Simulation summary

wurtzite GaN [P63mc], Li atom occupying a Ga lattice site complexed with a C atom occupying a N lattice site by hybrid DFT (HSE06) (remark: C_N–Li_Ga can rearrange into a lower defect; shallow levels aren't counted) → minimum stable defect charge q -2 e
alpha-Al2O3 [R-3c], Mg atom occupying an Al lattice site complexed with a C atom occupying an Al lattice site by hybrid DFT (HSE06) (remark: C_Al–Mg_Al(-6) can rearrange into a lower defect; C_Al–Mg_Al(-6) has rearranged away from the named sites; the host may rearrange around C_Al–Mg_Al(-6); some electrons of C_Al–Mg_Al(-6) may be the host's own; C_Al–Mg_Al(-6) may not be converged; shallow levels aren't counted) → minimum stable defect charge q -6 e
zinc blende GaP [F-43m], Si atom occupying a Ga lattice site complexed with an O atom occupying a P lattice site by hybrid DFT (HSE06) (remark: O_P–Si_Ga(-2) has rearranged away from the named sites; shallow levels aren't counted) → minimum stable defect charge q -2 e
4H-SiC [P63mc], interstitial N atom complexed with a Cl atom occupying a C lattice site by hybrid DFT (HSE06) (remark: shallow levels aren't counted) → minimum stable defect charge q -1 e
beta-Ga2O3, S atom occupying an O lattice site complexed with a C atom occupying an O lattice site by hybrid DFT (HSE06) (remark: shallow levels aren't counted) → minimum stable defect charge q 0 e
h-BN, vacancy on the N sublattice complexed with a vacancy on the B sublattice by hybrid DFT (HSE06) (remark: the host may rearrange around v_B–v_N(-2); shallow levels aren't counted) → minimum stable defect charge q -2 e
hexagonal La2O3, Si atom occupying a La lattice site complexed with a Si atom occupying a La lattice site by hybrid DFT (HSE06) (remark: the host may rearrange around Si_La–Si_La(-2); shallow levels aren't counted) → minimum stable defect charge q -2 e
hexagonal GeO2, vacancy on the Ge sublattice complexed with a P atom occupying a Ge lattice site by hybrid DFT (HSE06) (remark: P_Ge–v_Ge(-3) may not be converged; P_Ge–v_Ge can rearrange into a lower defect; shallow levels aren't counted) → minimum stable defect charge q -3 e
rutile SnO2, Zn atom occupying a Sn lattice site complexed with a N atom occupying an O lattice site by hybrid DFT (HSE06) (remark: shallow levels aren't counted) → minimum stable defect charge q -2 e
m-HfO2, Si atom occupying a Hf lattice site complexed with a Ca atom occupying a Hf lattice site by hybrid DFT (HSE06) (remark: some electrons of Ca_Hf–Si_Hf(-4) may be the host's own; Ca_Hf–Si_Hf(-4) may not be converged; shallow levels aren't counted) → minimum stable defect charge q -4 e
ordered Hf0.5Zr0.5O2 [Pc], W atom occupying a Hf lattice site complexed with an Al atom occupying a Zr lattice site, ordered alloy phase by hybrid DFT (HSE06) (remark: some electrons of Al_Zr–W_Hf(-4) may be the host's own; shallow levels aren't counted) → minimum stable defect charge q -4 e
alpha-BeO, Li atom occupying a Be lattice site complexed with a Li atom occupying a Be lattice site by hybrid DFT (HSE06) (remark: shallow levels aren't counted) → minimum stable defect charge q -2 e
wurtzite ZnO [P63mc], vacancy of O next to interstitial H by hybrid DFT (HSE06) (remark: the atom fills the vacancy; shallow levels aren't counted) → minimum stable defect charge q 1 e